At the r²SCAN+U level, CoPtO$_{4}$ (space group Fdd2, orthorhombic) shows a cell volume (48 atoms) of 471.4 Å³ and a volume per atom of 9.820 Å³.